DFT results

compound  symmetry  case  theory  remark  result
Ca$_2$ZnAl$_2$  C2/m  -  r²SCAN  -  11 component of the elastic stiffness tensor in Voigt notation 78.0 GPa; 12 component of the elastic stiffness tensor in Voigt notation 29.4 GPa; 13 component of the elastic stiffness tensor in Voigt notation 28.2 GPa; 22 component of the elastic stiffness tensor in Voigt notation 80.2 GPa; 23 component of the elastic stiffness tensor in Voigt notation 30.3 GPa; 33 component of the elastic stiffness tensor in Voigt notation 81.1 GPa
Mn$_3$Al$_2$B$_2$  Cmmm  -  PBEsol+DMFT at 600 K with a fixed double counting, paramagnetic  -  paramagnetic DMFT band gap 0.0 eV; largest single-axis instantaneous local moment from dynamical mean-field theory 2.70 μ_B; long-lived local magnetic moment (DMFT) 2.16 μ_B
crystalline CuMo/a-HfO$_2$ interface, with 4.5 interfacial O atoms per nm²  -  -  r²SCAN  a learned potential made the glass  vacuum work function of the electrode cleaved from the insulator 5.059 eV; unrelaxed work of separation 2.386 J/m^2
Mg$_2$Si$_2$As$_3$P  C2  electrons  r²SCAN+SOC  -  (S²σ/τ)_max at T = 300 K subject to abs(S) ≥ 100 μV/K 2.5 ×10¹⁰ W/(m K² s); (S²σ/τ)_max at T = 600 K subject to abs(S) ≥ 100 μV/K 17 ×10¹⁰ W/(m K² s); (S²σ/τ)_max at T = 900 K subject to abs(S) ≥ 100 μV/K 41 ×10¹⁰ W/(m K² s)